| Crystal | System | Method | Remark | VBM depth below vacuum [eV] |
|---|---|---|---|---|
| In2SSe2 | As substituting for Se (site 1 of 2) in a sheet, 1 in 8 | HSE | doubtful | 6.13 |